1. MgHgZn$_{2}$S$_{4}$ (#121): GGA-PBEsol cell volume V 342.4 Å³, number of atoms in the cell 16